MACE-MPA-0 (machine-learned potential) run on Ba₃Ga₃Ge₂SbO₁₄ (space group P321, No. 150) finished: conventional cell volume = 350.5 Å³, number of atoms in the cell = 23
r2SCAN+U run on monoclinic YNiO₃ finished: conventional cell volume = 212.0 Å³, number of atoms in the cell = 20
SevenNet-0 (machine-learned potential) run on Ir₂Ni (space group C2/m, No. 12) finished: conventional cell volume (Z = 4) = 161.2 Å³
DFT-r2SCAN run on In₄Hf₃O₁₂ (space group P1, No. 1) finished: conventional cell volume = 231.9 Å³, number of atoms in the cell = 19
DFT-r2SCAN run on Ti₃CuC₂ MAX phase finished: conventional cell volume (Z = 2) = 144.1 Å³
HSE03 run on RbNbS₂ (space group P6̄m2, No. 187) finished: conventional cell volume = 83.50 Å³, number of atoms in the cell = 4, volume per atom = 20.87 Å³
DFT-r2SCAN run on Cd2TeSO8 (space group P-4m2) finished: conventional cell volume (Z = 1) = 326.9 Å³
SevenNet-0+D3(BJ) (machine-learned potential) run on TeSeF (space group P1̄, No. 2) (remark: doubtful: it relaxed to a cell whose proportions differ from the given one's by over 8%) finished: conventional cell volume = 127.7 Å³, number of atoms in the cell = 6